Simulation summary

hexagonal CuPd3Sr2 (P63/mmc) / r2SCAN meta-GGA / states at the Fermi level per eV per atom of its element (Sr 4d): 0.33 / states at the Fermi level per eV per atom of its element (Pd 4d): 0.17 / states at the Fermi level per eV per atom of its element (Cu 3d): 0.11